film of tetragonal Sr3Ti2O7(001) on cubic ZnS(110), coincidence cell 2
functional: r2SCAN+rVV10 with HSE06 band edges
valence band lineup (Sr3Ti2O7 measured from ZnS): 0.0884 eV
conduction band lineup (Sr3Ti2O7 measured from ZnS): 0.137 eV

P42/mnm GeO2(100) on Fm-3m ScN(100)
functional: r2SCAN+rVV10 with HSE06 band edges
valence band lineup (GeO2 measured from ScN): -2.90 eV
conduction band lineup (GeO2 measured from ScN): -0.07 eV

film of orthorhombic Sr2SnS4(010) on tetragonal BaTiO3(110)
functional: r2SCAN+rVV10 with HSE06 band edges
valence band lineup (Sr2SnS4 measured from BaTiO3): 1.69 eV
conduction band lineup (Sr2SnS4 measured from BaTiO3): 1.99 eV

P-1 Bi4O7(010) on R-3m KHoS2(0001)
functional: r2SCAN+rVV10 with HSE06 band edges
remark: 4f levels left out
valence band lineup (Bi4O7 measured from KHoS2): -0.329 eV
conduction band lineup (Bi4O7 measured from KHoS2): -1.42 eV

Fm-3m SrF2(110) on R3m BaTiO3(11-20), fit 2
functional: r2SCAN+rVV10 with HSE06 band edges
valence band lineup (SrF2 measured from BaTiO3): -2.96 eV
conduction band lineup (SrF2 measured from BaTiO3): 2.45 eV

film of monoclinic Sc2Si2O7(010) on cubic GeTe(111)
functional: r2SCAN+rVV10 with HSE06 band edges
valence band lineup (Sc2Si2O7 measured from GeTe): -4.30 eV
conduction band lineup (Sc2Si2O7 measured from GeTe): 1.81 eV

film of hexagonal KSnAs(10-10) on chalcopyrite CuAlTe2(001)
functional: r2SCAN+rVV10 with HSE06 band edges
valence band lineup (KSnAs measured from CuAlTe2): 1.16 eV
conduction band lineup (KSnAs measured from CuAlTe2): -0.09 eV

R-3m NaYS2(0001) on P-3m1 Mg3Sb2(10-11), fit 2
functional: r2SCAN+rVV10 with HSE06 band edges
valence band lineup (NaYS2 measured from Mg3Sb2): -2.81 eV
conduction band lineup (NaYS2 measured from Mg3Sb2): -0.150 eV

R-3m KNdS2(0001) on R-3 SbI3(0001)
functional: r2SCAN+rVV10 with HSE06 band edges
remark: 4f levels left out
valence band lineup (KNdS2 measured from SbI3): 1.88 eV
conduction band lineup (KNdS2 measured from SbI3): 2.77 eV

film of cubic GaSb(110) on chalcopyrite CuInTe2(110)
functional: r2SCAN+rVV10
valence band lineup (GaSb measured from CuInTe2): 0.13 eV

Ia-3 Y2O3(110) on I23 Bi12SiO20(110)
functional: r2SCAN+rVV10 with HSE06 band edges
valence band lineup (Y2O3 measured from Bi12SiO20): -0.80 eV

film of cubic ZrO2(110) on monoclinic BaBiO3(111)
functional: r2SCAN+rVV10 with HSE06 band edges
valence band lineup (ZrO2 measured from BaBiO3): -1.80 eV
conduction band lineup (ZrO2 measured from BaBiO3): 2.61 eV

film of orthorhombic Sr2PdO3(001) on orthorhombic MoO3(100)
functional: r2SCAN+rVV10 with HSE06 band edges
valence band lineup (Sr2PdO3 measured from MoO3): 1.87 eV
conduction band lineup (Sr2PdO3 measured from MoO3): 0.698 eV

P4mm PbTiO3(100) on Pnma CaZrO3(010)
functional: r2SCAN+rVV10 with HSE06 band edges
valence band lineup (PbTiO3 measured from CaZrO3): 1.32 eV
conduction band lineup (PbTiO3 measured from CaZrO3): -1.46 eV

F-43m CdSe(100) on Fm-3m PbSe(100), fit 2
functional: r2SCAN+rVV10 with HSE06 band edges
valence band lineup (CdSe measured from PbSe): -0.944 eV
conduction band lineup (CdSe measured from PbSe): 0.136 eV

film of cubic RbMnF3(111) on trigonal Mg3Nb6O11(0001)
functional: r2SCAN+rVV10 with HSE06 band edges
valence band lineup (RbMnF3 measured from Mg3Nb6O11): -4.45 eV
conduction band lineup (RbMnF3 measured from Mg3Nb6O11): -0.14 eV

film of cubic GaAs(100) on zinc-blende BeTe(100), coincidence cell 2
functional: r2SCAN+rVV10 with dielectric-dependent hybrid r2SCAN band edges
valence band lineup (GaAs measured from BeTe): 0.06 eV

film of tetragonal ZnSiAs2(110) on α-SrTa2O6(001)
functional: r2SCAN+rVV10 with HSE06 band edges
valence band lineup (ZnSiAs2 measured from SrTa2O6): 3.51 eV
conduction band lineup (ZnSiAs2 measured from SrTa2O6): 0.402 eV

film of rhombohedral BaTiO3(11-20) on cubic PbTiO3(110)
functional: r2SCAN+rVV10 with HSE06 band edges
valence band lineup (BaTiO3 measured from PbTiO3): -0.78 eV
conduction band lineup (BaTiO3 measured from PbTiO3): 0.18 eV

film of ferroelectric orthorhombic HfO2(210) on trigonal GeO2(10-10)
functional: r2SCAN+rVV10 with HSE06 band edges
valence band lineup (HfO2 measured from GeO2): 0.704 eV
conduction band lineup (HfO2 measured from GeO2): 1.31 eV

film of tetragonal BaSrTi2O6(110) [perovskite (100)] on β-SiB3(110)
functional: r2SCAN+rVV10 with HSE06 band edges
valence band lineup (BaSrTi2O6 measured from SiB3): -2.32 eV
conduction band lineup (BaSrTi2O6 measured from SiB3): -1.20 eV

F-43m GaAs(110) on P63/mmc InGaO3(11-20)
functional: r2SCAN+rVV10 with HSE06 band edges
valence band lineup (GaAs measured from InGaO3): 2.83 eV
conduction band lineup (GaAs measured from InGaO3): 0.835 eV

film of cubic NaBr(110) on rhombohedral Ba3Nb2O8(01-12)
functional: r2SCAN+rVV10 with HSE06 band edges
valence band lineup (NaBr measured from Ba3Nb2O8): 0.594 eV
conduction band lineup (NaBr measured from Ba3Nb2O8): -0.259 eV

film of β-TeO3(01-12) on tetragonal ZnP2(001)
functional: r2SCAN+rVV10 with HSE06 band edges
valence band lineup (TeO3 measured from ZnP2): -1.93 eV
conduction band lineup (TeO3 measured from ZnP2): -0.905 eV

film of tetragonal ZnSnP2(101) on tetragonal CuGaSe2(101), coincidence cell 2
functional: r2SCAN+rVV10 with HSE06 band edges
remark: this method missed its lab check
valence band lineup (ZnSnP2 measured from CuGaSe2): 0.27 eV
conduction band lineup (ZnSnP2 measured from CuGaSe2): 0.62 eV

film of hexagonal InN(11-20) on zircon-type NbBO4(100)
functional: r2SCAN+rVV10 with HSE06 band edges
valence band lineup (InN measured from NbBO4): 2.06 eV
conduction band lineup (InN measured from NbBO4): -1.56 eV

film of trigonal Cs2PtC2(10-10) on monoclinic La2Si2O7(011)
functional: r2SCAN+rVV10 with HSE06 band edges
valence band lineup (Cs2PtC2 measured from La2Si2O7): 2.75 eV
conduction band lineup (Cs2PtC2 measured from La2Si2O7): -2.68 eV

film of delafossite CuCrO2(1-102) on TiO2(100) [P42/mnm]
functional: r2SCAN+rVV10 with HSE06 band edges
valence band lineup (CuCrO2 measured from TiO2): 1.55 eV
conduction band lineup (CuCrO2 measured from TiO2): 1.44 eV

Pnma SrCaSn(100) on F-43m BAs(110)
functional: r2SCAN+rVV10 with HSE06 band edges
valence band lineup (SrCaSn measured from BAs): 0.767 eV
conduction band lineup (SrCaSn measured from BAs): -0.368 eV

film of monoclinic NiPS3(001) on rhombohedral La4Ti3O12(0001)
functional: r2SCAN+rVV10 with HSE06 band edges
valence band lineup (NiPS3 measured from La4Ti3O12): -0.23 eV
conduction band lineup (NiPS3 measured from La4Ti3O12): -1.74 eV

film of tetragonal AgInSe2(101) on tetragonal AgInS2(101)
functional: r2SCAN+rVV10
remark: not checked against measurements
valence band lineup (AgInSe2 measured from AgInS2): 0.26 eV
conduction band lineup (AgInSe2 measured from AgInS2): -0.19 eV

film of cubic PbS(100) on orthorhombic As2O5(100)
functional: r2SCAN+rVV10 with HSE06 band edges
valence band lineup (PbS measured from As2O5): 3.11 eV